First-principles data

Compound	Symmetry	Case	Theory	Remark	Result	experimental value
BiSbTe3	R3m	temperature: 300	Boltzmann equation in the hybrid HSE06+D3	-	mean phonon thermal conductivity at 300 K from Boltzmann transport with the HSE06 hybrid functional 1.86 W/m-K; lattice contribution to the thermal conductivity at 300 K, minimized over direction (Boltzmann equation, HSE06 hybrid functional) 1.237 W/m-K; anisotropy factor κ_lat(max)/κ_lat(min) at T = 300 K from the BTE with the HSE06 hybrid functional 1.76; average phonon linewidth as a percentage of frequency at 300 K from a BTE calculation at the HSE06 level 2.04 %; off-diagonal share of the lattice thermal conductivity at 300 K in an HSE06 BTE calculation 5.64 %	BiSbTe3 (R-3m): thermal conductivity = 1 W/(m K) (lattice part, p-type)
monoclinic Cr9 In7 S24	Cm, No. 8	-	DFT-r2SCAN	-	E_hull 6 meV per atom; cohesive energy 3.89 eV per atom; ρ_calc 4.09 g/cm^3	-
non-crystalline Se-Ge (29 at.% Ge, balance Se)	-	-	r²SCAN+rVV10	a learned potential made the glass	volumetric mass density 4.091 g/cm^3; Young's modulus E 13.692 GPa; average atomic coordination 2.583; mean bond length 2.377 Å; energy of formation ΔEf -0.179 eV per atom	-
monoclinic Ca1 La2 Te4	P2/m, No. 10	-	r²SCAN+rVV10	-	band gap pressure coefficient -95.6 meV/GPa; calculated volumetric deformation potential of the energy gap 3.12 eV; calculated direct-gap volume deformation potential aV 3.12 eV; K 32.6 GPa	-
monoclinic Ca2 Ga1 Pd2	C2/c, No. 15	-	DFT-r2SCAN	-	modulus of elasticity in shear 29.9 GPa; elastic modulus 78.2 GPa; transverse contraction ratio 0.31; ρ_calc 5.65 g/cm^3; K 67.4 GPa; universal anisotropy factor AU 0.40	-
tetragonal Lu1 Np1 O4	P4/mmm, No. 123	-	r²SCAN+U	-	first-neighbor distance r(Np–O) 2.26 Å; first-neighbor distance r(Lu–O) 2.31 Å	-
monoclinic Cu1 Ga1 S1 Se1	Cc, No. 9	temperature: 600, bands: hse06, carriers: electrons, doping: 19	phonons at Γ and the response to a field (r²SCAN)	-	static relative permittivity supplied to AMSET 10.8; effective polar-optical-phonon (POP) energy 35 meV	-
orthorhombic Ba1 S3 Sn1	Pnma, No. 62	hydrogen at an interstitial site (H_{i})	DFT-HSE06	further charges may be stable	donor level (0/+) above Ev 1.65 eV; donor level (0/+) below Ec 0.04 eV	-
LuHSe	P-6m2	-	r²SCAN shifted to the HSE06 gap	-	n(0) 2.79; high-frequency relative permittivity 7.76; real refractive index (589 nm) 2.98; long-wavelength Δn 0.038; Δn at 589 nm 0.010; photon energy at which the direct absorption coefficient reaches 1 μm⁻¹ 2.72 eV	-
HfTiIr2	Imma	-	PET-OMat-S (machine-learned potential)	-	bulk modulus B0 195 GPa	-
tetragonal Fe5 Si4 V1	P4/mmm, No. 123	-	DFT-r2SCAN	-	mean atomic volume 10.5 Å³/atom	-
tetragonal Mo1 Nb1 Ta1	I4mm, No. 107	-	DFT-r2SCAN	-	first-neighbor distance r(Nb–Mo) 2.77 Å; first-neighbor distance r(Ta–Mo) 2.77 Å	-
Tl2Te3O7	P-1	at 300 K	DFT-r2SCAN	-	lattice thermal conductivity κL 0.61 W/m-K; κ_lat without phonon-isotope scattering 0.61 W/m-K; phonon thermal conductivity for a grain size of 100 nm 0.58 W/m-K; lattice heat diffusivity 0.33 mm²/s; heat capacity at constant volume (Cv) 1.85 MJ/(m³ K); heat-capacity-weighted anharmonic phonon linewidth as a percentage of frequency 6.3	-
tetragonal Ti5 W1	P4/mmm, No. 123	-	DFT-r2SCAN	doubtful: two programs disagree under PBEsol	c 10.18 Å	-
orthorhombic Ag1 Ce1 Cs1 S3	Cmcm, No. 63	-	r²SCAN+rVV10	-	mean atoms-in-molecules (AIM) charge on Cs 0.82 e; mean atoms-in-molecules (AIM) charge on Ag 0.30 e; mean atoms-in-molecules (AIM) charge on Ce 1.94 e; mean atoms-in-molecules (AIM) charge on S -1.02 e	-
monoclinic As1 Br4 La4 P1	C2/m, No. 12	-	HSE06+D3(BJ)	-	mean atomic volume 30.3 Å³/atom	-